First-principles data

At the r²SCAN+rVV10 level, C18H16N2 (P2_1/c) shows a field gradient Vzz (N) of -6.81 ×10²¹ V/m², a field gradient's asymmetry (N) of 0.10, a quadrupole coupling size (N) of 3.37 MHz and a highest NQR line (N) of 2.61 MHz.

According to optB88-vdW, ZrSnS3 (Pnma) has a formation energy of -1.3 eV per atom.

At the GLLB-SC level, carbon disulfide (R-3m) (remark: doubtful) shows a mean electron effective mass of 2.18 electron masses.

According to r2SCAN, Sr4Ni3C5 (C2/m) has a mean Bader basin volume (Sr) of 19.3 Å³, a mean Bader basin volume (Ni) of 19.4 Å³ and a mean Bader basin volume (C) of 15.4 Å³.

At the r2SCAN level, VMoCr2 (F-43m) shows a formation energy of 0.1 eV per atom.

According to r2SCAN, La5Pt6 (Cmmm) has a resistivity times mean free path along worst axis of 21.4 ×10⁻¹⁶ Ω m².

According to r²SCAN+rVV10, K3Pr2ErTe6 (C2/m) (remark: 4f levels left out) has an energy above hull of 5 meV/atom, a density of 5.07 g/cm³ and a formation energy with spin-orbit coupling of -1.644 eV/atom.

According to PET-OMat-S (machine-learned potential), B20 CoSi (P213) (+2.4% uniaxial strain along [110]) has a lowest optical phonon at the zone centre (negative if imaginary) of 171.6 cm⁻¹.

According to r2SCAN, a S interstitial defect in Y4HfN5 (I4/m) (remark: with one N atom pushed out of its site) has a volume that one added S atom takes up of 31.2 Å³.

According to r2SCAN, HfTi2Ge (Cmcm) has a largest spin moment within a sphere of 0.62 μB.

According to r²SCAN+rVV10, Hg3BeTe4 (P-43m) has a mean linear thermal expansion (100 K) of 4.0 ppm/K, a mean linear thermal expansion (200 K) of 6.3 ppm/K, a mean linear thermal expansion (300 K) of 7.1 ppm/K, a mean linear thermal expansion (400 K) of 7.4 ppm/K, a mean linear thermal expansion (500 K) of 7.6 ppm/K and a mean linear thermal expansion (700 K) of 7.7 ppm/K.

At the SevenNet-l3i5 (machine-learned potential) level, antiperovskite La3InO (Pm-3m) shows a lowest optical phonon at the zone centre (negative if imaginary) of 29.58 cm⁻¹.

At the r²SCAN+rVV10 level, Ba6TeSe3S2 (C2/m) (at 600 K) shows a lattice thermal conductivity of 1.6 W/(m K), an isotopically pure lattice thermal conductivity of 1.6 W/(m K), a lattice thermal conductivity in 100 nm grains of 1.2 W/(m K), a lattice thermal diffusivity of 1.4 mm²/s, an isochoric heat capacity of 1.14 MJ/(m³ K) and a heat capacity weighted anharmonic linewidth percent of frequency of 5.0.

According to N12, S substituting for Cl (site 2 of 4) in AgCl (R3m) (1 in 16) (remark: doubtful: it includes the strain energy of another functional's geometry) has a substitution energy of 1.9 eV.

At the HSE06 with spin–orbit coupling level, electron carriers in MgZn3W4O16 (P2) shows a highest power factor over relaxation time (300 K) of 5.4 ×10¹⁰ W/(m K² s), a highest power factor over relaxation time (600 K) of 13 ×10¹⁰ W/(m K² s) and a highest power factor over relaxation time (900 K) of 17 ×10¹⁰ W/(m K² s).

According to r²SCAN+rVV10, WNbS2Te2 (Cm) has a density of states within about 0.4 eV of the Fermi level of 0.436 states/eV per atom and a highest zone-centre vibration of the computed cell of 379.4 cm⁻¹.